First-principles data

Q: What does HSE06+D3 give for Sn$_3$SiAs$_4$S$_4$ (P1)?
A: The unit-cell volume is 326.3 Å³, the number of formula units Z is 1 and the volume per atom is 27.19 Å³.

Task: estimate the PBEsol result for Pb3GeSe4 (P4/mmm).
Answer: volume of the conventional unit cell (Z = 1) 215.0 Å³ and volume per atom 26.87 Å³

Task: estimate the r2SCAN result for the V-Cr-Pd compound VCrPd$_{14}$ (P4/mmm).
Answer: volume of the conventional unit cell (Z = 1) 235.8 Å³

Task: estimate the PBE result for the Li-Rh-Al compound LiRh$_4$Al$_8$ (I4/mmm).
Answer: unit cell volume (Z = 2) 405.1 Å³

Task: estimate the r2SCAN result for CrNi14Al (P4/mmm).
Answer: cell volume V (16 atoms) 172.5 Å³

Task: estimate the r2SCAN result for NbCrW (P-4m2).
Answer: cell volume 187.5 Å³ and number of formula units Z 4

Q: What does PBEsol give for Sb$_5$Se$_5$S$_2$ (C2/m)?
A: The unit cell volume is 619.8 Å³ and the number of atoms in the cell is 24.

Q: What does LDA give for InAlO3 (P63/mmc)?
A: The unit cell volume is 107.0 Å³ and the number of formula units Z is 2.